Computed values

We ran HSEsol on trirutile-type magnesium tantalate and found that its volume of the unit cell (18 atoms) is 201.2 Å³.
We ran WC on silver orthoborate [R32, rhombohedral] and found that its volume of the unit cell (hexagonal axes) is 268.8 Å³ and its number of atoms in the cell is 21.
We ran HSE06 on lanthanum(III) selenide [R-3c, rhombohedral] and found that its volume of the unit cell (hexagonal axes) is 1006 Å³ and its number of atoms in the cell is 30.
When InGa2AlSb4 [R3m] is calculated with LDA, the volume of the unit cell (hexagonal axes, 24 atoms) is 705.6 Å³.
We ran GGA-PBEsol on WTa2N3 [P3, trigonal] and found that its volume of the unit cell (Z = 2) is 132.4 Å³.
We ran r2SCAN+U on KV2O7Se [Pnma, orthorhombic] and found that its volume of the unit cell is 685.1 Å³ and its number of atoms in the cell is 44.
We ran GGA-PBEsol on beryllium telluride [F-43m, cubic] and found that its volume of the unit cell (Z = 4) is 176.5 Å³.
We ran r2SCAN+rVV10 on PdY5Sb2 [Pnma, orthorhombic] and found that its volume of the unit cell is 866.2 Å³ and its number of formula units Z is 4.
When VYB4 [P6/mmm, hexagonal] is calculated with r²SCAN, the volume of the unit cell (Z = 1) is 57.90 Å³.
When SrNa2GeS4 [R3c, rhombohedral] is calculated with LAK, the volume of the unit cell (hexagonal axes) is 3398 Å³, the number of formula units Z is 18 and the volume per atom is 23.60 Å³.
When LuCuC [P42/mmc] is calculated with r2SCAN+SOC, the volume of the unit cell is 88.37 Å³, the number of formula units Z is 2 and the volume per atom is 14.73 Å³.
When HfZrFe2 [Fm-3m] is calculated with r²SCAN, the volume of the unit cell is 252.3 Å³ and the number of formula units Z is 4.
When V3C [Pnma, orthorhombic] is calculated with GGA-PBEsol, the volume of the unit cell is 170.8 Å³, the number of atoms in the cell is 16 and the volume per atom is 10.67 Å³.
When CuNb [P4/mmm, tetragonal] is calculated with LDA, the volume of the unit cell is 28.58 Å³ and the number of atoms in the cell is 2.
We ran r2SCAN+rVV10 on AlSbO3 [P-31c] and found that its volume of the unit cell is 277.8 Å³ and its number of formula units Z is 4.
We ran r2SCAN+rVV10 on cobalt carbodiimide [P6_3/mmc, hexagonal] and found that its volume of the unit cell (Z = 2) is 80.24 Å³.
We ran SevenNet-0 (machine-learned potential) on BiMnO4 [I4_1/amd, tetragonal] and found that its volume of the unit cell (24 atoms) is 336.9 Å³.
We ran r2SCAN+rVV10 on NbTa3B4S2 [P3m1, trigonal] and found that its volume of the unit cell is 137.2 Å³, its number of formula units Z is 1 and its volume per atom is 13.72 Å³.
When Sn3PtTa2 [P4/mmm, tetragonal] is calculated with r²SCAN, the volume of the unit cell (18 atoms) is 392.4 Å³ and the volume per atom is 21.80 Å³.
We ran r²SCAN on WV2Ti [Fm-3m, cubic] and found that its volume of the unit cell is 240.0 Å³ and its number of formula units Z is 4.
When ditungsten boride [I4/mcm, tetragonal] is calculated with LDA, the volume of the unit cell is 143.5 Å³, the number of atoms in the cell is 12 and the volume per atom is 11.96 Å³.
We ran MACE-MPA-0 (machine-learned potential) on Mo3WTa4 [Fmmm, orthorhombic] and found that its volume of the unit cell (64 atoms) is 1084 Å³.
We ran r2SCANh on CsHf6C2N4F21 [C2/m, monoclinic] and found that its volume of the unit cell (136 atoms) is 2162 Å³ and its volume per atom is 15.90 Å³.
We ran r²SCAN on GaIn2Pd4La [R-3m, rhombohedral] and found that its volume of the unit cell (hexagonal axes) is 467.3 Å³ and its number of atoms in the cell is 24.